Computed values

Task: estimate the HSE06 hybrid DFT result for PbSrNa2Cl6 (R3, No. 146) (+1.12% shear strain between [11-20] and [1-100]).
Answer: calculated band gap Eg 5.4 eV

Task: estimate the Boltzmann equation in r2SCAN result for GaLaTe2 (P21/m, No. 11).
Answer: r2SCAN BTE mode-averaged phonon linewidth normalized by frequency at 300 K 11.10 %

Q: What does r2SCAN meta-GGA give for KAg3Zn2 (Cmcm)?
A: The compression modulus is 47 GPa.

Q: What does r2SCAN meta-GGA give for Zn3Au9Mg2 (C222, No. 21)?
A: The number of 5d electrons per gold atom in filled states is 9.8, the centroid of the occupied Au 5d PDOS (EF = 0) is -4.81 eV, the number of 3d electrons per zinc atom in filled states is 10 and the centroid of the occupied Zn 3d PDOS (EF = 0) is -7.76 eV.

Task: estimate the r2SCAN meta-GGA result for Al3Mn2Nb3 (Immm, No. 71).
Answer: E_f -0.3 eV per atom

Q: What does r2SCAN meta-GGA give for a Zn_Mg center (10-fold site) in ScMg12 (I4/mmm, No. 139) (2.08% Zn)?
A: The unit-cell edge length a is 10.13 angstrom, the c-axis lattice parameter is 5.789 angstrom, the ⟨dNN⟩ (dopant site, 10-fold coordination) is 2.918 angstrom and the relative change in volume per atom is -1.110 %.

Q: What does DFT (PBEsol) give for Ni3Co2Fe3 (P3m1, No. 156)?
A: The compression modulus is 184 GPa.

Q: What does PBEsol+DMFT at 600 K with a fixed double counting give for Fe4O5 (Cmcm, No. 63) (double counting: fixed, bands: pbesol, kelvin: 600)?
A: The percentage of magnetic-ion-derived states at the poorer edge of the DMFT gap Eg, reported as 0 if Eg is zero or set by a wide band is 0.00 %.

Task: estimate the r2SCAN with HSE06's shift result for non-crystalline Si0.57Al0.34B0.09O1.19N0.4 (remark: a learned potential made the glass).
Answer: calculated Tauc optical gap 5.651 eV and refractive index at 633 nm 1.664

Q: What does r2SCAN+rVV10 give for Au3Sb2Te2 (P-1, No. 2)?
A: The reflectance at 450 nm is 50 %, the reflectance at 550 nm is 52 %, the reflectance at 633 nm is 52 % and the reflectance at 650 nm is 52 %.

Task: estimate the r2SCAN+SOC result for Cd3Be2STe4 (Imm2, No. 44) (at 8 GPa).
Answer: calculated direct band gap 1.619 eV

Q: What does r2SCAN meta-GGA give for Cu4Te5O12Cl4 (P4/n, No. 85)?
A: The elastic stiffness constant C11 is 61.7 GPa, the elastic stiffness constant C12 is 31.4 GPa, the elastic stiffness constant C13 is 37.9 GPa, the elastic stiffness constant C33 is 141 GPa, the elastic stiffness constant C44 is 21.4 GPa and the elastic stiffness constant C66 is 15.1 GPa.

Q: What does r2SCAN meta-GGA give for ZnPt6La2B (R-3m, No. 166)?
A: The elastic stiffness constant C11 is 244 GPa, the elastic stiffness constant C12 is 110 GPa, the elastic stiffness constant C13 is 115 GPa, the elastic stiffness constant C33 is 198 GPa, the elastic stiffness constant C44 is 50.7 GPa and the elastic stiffness constant C14 is -18.0 GPa.

Task: estimate the r2SCAN meta-GGA result for Ru3HoB2 (P6/mmm, No. 191).
Answer: total e–ph coupling constant 0.73, Σλ_ν/λ for the three lowest phonon branches (ν = 1–3) 44 %, Tc (superconducting, no 4f moments) 3.7 K, anisotropic superconducting Tc neglecting 4f magnetic moments 5.5 K, McMillan Tc neglecting 4f magnetic moments 4.3 K and critical temperature Tc from the Allen–Dynes formula with the 4f electrons treated as nonmagnetic 4.5 K

Q: What does r2SCAN meta-GGA give for ZnAu3Ba3 (C2/m, No. 12)?
A: The elastic stiffness constant C11 is 47.9 GPa, the elastic stiffness constant C12 is 25.4 GPa, the elastic stiffness constant C13 is 26.4 GPa, the elastic stiffness constant C22 is 56.2 GPa, the elastic stiffness constant C23 is 30.0 GPa and the elastic stiffness constant C33 is 46.2 GPa.

Task: estimate the r2SCAN meta-GGA result for Pd2ScY2 (P4/mbm, No. 127).
Answer: electric field gradient (EFG) Vzz at palladium nuclei -4.26 ×10²¹ V/m², EFG asymmetry (Pd) 0.77, modulus of the palladium nuclear quadrupole coupling e²Qq/h 68.0 MHz and highest Pd NQR frequency 18.7 MHz

Q: What does r2SCAN meta-GGA give for ScZr4N5 (I4/m)?
A: The shear modulus μ is 167 GPa, the Young's modulus (Y) is 411 GPa, the Poisson's ratio ν is 0.23, the ρ is 6.69 g cm⁻³, the modulus of hydrostatic compression is 255 GPa and the universal anisotropy is 0.16.

Task: estimate the r2SCAN meta-GGA result for GaMoTi6 (P-6m2, No. 187).
Answer: ε″ (interband, 0.5 eV) 69, ε″ (interband, 0.75 eV) 58, ε″ (interband, 1 eV) 55, ε″ (interband, 1.25 eV) 54, ε″ (interband, 1.5 eV) 36 and ε″ (interband, 2 eV) 24

Q: What does DFT (PBEsol) give for La2PdZnAs2O2 (P-4m2) (+2.4% biaxial strain in the (110) plane)?
A: The min. optical phonon freq. at Γ (imag. as negative) is 46.28 cm^-1.

Q: What does r2SCAN meta-GGA give for GaRh6Hf (P4/mmm, No. 123)?
A: The shear modulus μ is 98.1 GPa, the Young's modulus (Y) is 259 GPa, the Poisson's ratio ν is 0.32, the ρ is 12.4 g cm⁻³, the modulus of hydrostatic compression is 239 GPa and the universal anisotropy is 1.2.

Q: What does r2SCAN shifted to the HSE06 gap give for cubic BaSnO3 (Pm-3m)?
A: The static refractive index n(0) is 2.00, the high-frequency dielectric constant is 4.01, the refractive index at 589 nm is 2.06, the energy at which direct absorption first reaches 1 per micrometre is 2.97 eV, the calculated energy difference ΔE (absorption onset minus band gap) is 0.46 eV and the energy at which direct absorption first reaches 10 per micrometre is 5.55 eV.
Experimentally, it has a refractive index of 1.94 (cubic perovskite, single crystal, at 1000 nm) and an electronic permittivity of 3.3 (cubic perovskite, single crystal).

Q: What does r2SCAN meta-GGA give for PtTiSi (Pnma, No. 62) (remark: metallic, and in good metals electrons carry most of the heat)?
A: The bulk-to-shear modulus ratio is 1.95, the longitudinal elastic wave velocity (vl) is 5.81 km/s, the shear sound velocity is 3.21 km/s, the Debye sound velocity vD is 3.57 km/s, the Debye temperature θD is 434 K and the minimum lattice contribution to the thermal conductivity is 1.1 W/m-K.

Task: estimate the HSE06 hybrid DFT result for a V_Ga center in ordered AgIn0.5Ga0.5Te2 (I-4, No. 82).
Answer: acceptor level (0/-) above Ev 0.23 eV and acceptor level (0/-) below Ec 0.91 eV

Q: What does r2SCAN+rVV10 give for TaURbS6 (P312, No. 149)?
A: The valence-band separation Ev1 − Ev2 is 0.30 eV.

Task: estimate the HSE06 hybrid DFT result for the Cu 2p3/2 core level of CuAlTe2 (I-42d).
Answer: binding energy with respect to the top of the valence band 930.01 eV

Task: estimate the r2SCAN meta-GGA result for Li9Ge4 (Cmcm, No. 63).
Answer: ε″ (interband, 3 eV) 10 and ε″ (interband, 5 eV) 7.4

Q: What does r2SCAN meta-GGA give for CaSi on CdS(10-10)?
A: The γ_int is -1.67 J/m2.

Q: What does r2SCAN meta-GGA give for InAl7N8 (Cm)?
A: The phonon free energy at 50 K is 93 meV atom⁻¹, the phonon free energy at 100 K is 93 meV atom⁻¹, the phonon free energy at 200 K is 89 meV atom⁻¹, the phonon free energy at 298 K is 80 meV atom⁻¹, the phonon free energy at 600 K is 22 meV atom⁻¹ and the phonon free energy at 1000 K is -107 meV atom⁻¹.

Task: estimate the r2SCAN with HSE06 band edges result for a V_F center in YF3 (P-3c1, No. 165) (site 12g at 0.07 0.37 0.92) (remark: further charges may be stable).
Answer: emission FWHM at 300 K for hole capture in charge state 0 0.86 eV

Q: What does HSE06+SOC give for mobile holes (h⁺) in Bi3O5 (P-1, No. 2)?
A: The S at carrier concentration 1e+18 cm⁻³ and T = 300 K is 654 uV/K, the S at carrier concentration 1e+19 cm⁻³ and T = 300 K is 456 uV/K, the S at carrier concentration 1e+20 cm⁻³ and T = 300 K is 262 uV/K and the S at carrier concentration 1e+21 cm⁻³ and T = 300 K is 91 uV/K.

Q: What does PET-OMAD-S (machine-learned potential) give for SnCuSr (P63/mmc, No. 194)?
A: The E_f is -0.4 eV per atom.

Task: estimate the MS2 result for Ir2BaAs2 (I4/mmm, No. 139).
Answer: density of electronic states g(E) within roughly 0.2 eV on either side of the Fermi level 0.547 states/eV per atom